Computed values

Nb2Fe3Ru (#166) was studied in r²SCAN, where its Nb 4d partial density of states at the Fermi level per eV per Nb atom equals 0.82, its Fe 3d partial density of states at the Fermi level per eV per Fe atom equals 0.56 and its Ru 4d partial density of states at the Fermi level per eV per Ru atom equals 0.64.
Within r²SCAN, Y3In5S12 (#11) is found to have a r2SCAN electronic dielectric constant of 7.01.
Within r2SCAN+rVV10, Fm-3m NiSi2(111) on P63/mmc BaAgSb(0001) (remark: this method failed a lab check: work of separation) is found to have an ideal work of separation (W_sep) of 0.77 J m⁻².
Within r²SCAN, Np2Pu3NbN6 (#12) is found to have a nearest-neighbour Nb–N distance of 2.23 Å, a nearest-neighbour Np–N distance of 2.40 Å and a nearest-neighbour Pu–N distance of 2.44 Å.
WSSe monolayer (S side down) in contact with CoSi2(111) was studied in r2SCAN+rVV10, where its unrelaxed separation energy per unit area equals 0.375 J m⁻², its interlayer distance equals 3.097 Å, its contact work function equals 5.287 eV and its vacuum level shift on adding the 2D layer equals -0.877 eV.
Within HSE06+SOC, hexagonal Na3Sb is found to have an undoped Seebeck coefficient at 600 K in the density-of-states scattering model of -708 uV/K and an undoped Seebeck coefficient at 900 K in the density-of-states scattering model of -463 uV/K.
Within r²SCAN, Eu2CuO4 (#139) is found to have a K/G of 2.07, a compressional wave velocity of 5.54 km/s, a vt of 3.01 km/s, a Debye sound velocity vD of 3.35 km/s, a TD of 426 K and a minimum lattice thermal conductivity κ_min of 1.2 W/m-K. Measurements on it find a Debye temperature of 172 K (T', ceramic, for Eu, Eu site only, not whole lattice; sintered 1000 C, Mössbauer line area).
H_i in Ba2GaNbO6 (#225) was studied in r2SCAN with HSE06 band edges, where its unpaired electron number in the q = +1 state equals 0.00, its unpaired electron number in the q = 0 state equals 1 and its unpaired electron number in the q = -1 state equals 0.00.